According to r2SCAN+rVV10, KErIn2I6 (#146) has a m_e* in the ab plane of 2.4 m_e and a c-axis electron effective mass of 1.6 m_e.

At the r²SCAN level, LuHPo (#187) shows a m_e* in the ab plane of 0.40 m_e and a c-axis electron effective mass of 0.23 m_e.